r2SCAN+D3(BJ) gives the (110) surface of ScMoO4F (C2/m) (10.5 Å film) a surface formation energy of 0.70 J/m2. revM06 predicts that GaAl2Te3 (C2/m) has a computed VBM–CBM gap of 3.35 eV. HSE06+D3 predicts that CdN3 (P21/c) has a volume per atom of 15.4 Å³/atom. r2SCAN+rVV10 gives Ce4Sb3 (I-43d) a Sb-site Vzz of 6.19 ×10²¹ V/m², a quadrupole asymmetry parameter for antimony of 0.00, an absolute value of eQV_zz/h at the antimony nucleus of 81.3 MHz and a highest nuclear quadrupole resonance frequency of antimony of 24.4 MHz. r²SCAN gives Tl3Ac (Pm-3m) a number of 6d electrons per actinium atom in filled states of 2.3, an occupied Ac 6d band center relative to the Fermi level of -2.31 eV, a number of 5f electrons per actinium atom in filled states of 0.4, an occupied Ac 5f band center relative to the Fermi level of -3.16 eV, a number of 6s electrons per thallium atom in filled states of 1.4 and an occupied Tl 6s band center relative to the Fermi level of -6.13 eV. HSE gives NaTlWF6 (P-31c) a maximum magnitude of the atomic-sphere moment μ(W) of 0.95 μB. r2SCAN + spin-orbit coupling predicts that NbS2I2 (C2/m) has a valence-band spin splitting of 0.00 meV, a valence-band linear Rashba/Dresselhaus spin-splitting coefficient of 0.00 eV Å, a spin-orbit-induced spin splitting in the conduction band of 0.00 meV and a spin-splitting coefficient αCB of 0.00 eV Å. r2SCAN+rVV10 predicts that HgAg2SiTe4 (I-42m) has a shear modulus G of 14 GPa and a modulus of elasticity of 38 GPa.